At the DFT (PBEsol) level, BaMg₂P₂ [I4/mmm] shows a computed smallest direct gap of 1.088 eV. According to hybrid DFT (HSE06), V₄O₃F₉ [P1] has a computed band gap of 2.2 eV. At the DFT (r2SCAN) level, TiNb₅B₃ [R3] shows a formation energy of -0.3 eV per atom. According to DFT-LDA, Au₂HgCl₂Br₂ [C2] (fixed Ag₂HgCl₂Br₂ cell) has a computed band gap of 1.1 eV. At the r2SCAN+rVV10 level, CH₃NH₃F [R3m] shows a mean on site force constant (C) of 856 N/m, a mean on site force constant (H) of 232 N/m, a mean on site force constant (N) of 922 N/m and a mean on site force constant (F) of 58 N/m. According to DFT (r2SCAN), V₂Ni₉Ag [P4/mmm] has a permittivity at 633 nm (ε1) of -12 and a permittivity at 633 nm (ε2) of 44. According to HSE06 + spin-orbit coupling, mobile holes (h⁺) in Ba₂MgUO₆ [Fm3̄m] (remark: The holes are so heavy that they may hop rather than move in bands, which the calculation assumes) has a Seebeck coefficient at 600 K (doping 1e+18 per cm³) of 842 μV/K, a Seebeck coefficient at 600 K (doping 1e+19 per cm³) of 644 μV/K, a Seebeck coefficient at 600 K (doping 1e+20 per cm³) of 445 μV/K and a Seebeck coefficient at 600 K (doping 1e+21 per cm³) of 243 μV/K. At the r2SCAN+U level, Fe2ScSnO6 [P1] shows an electron effective mass of 3.20 electron masses.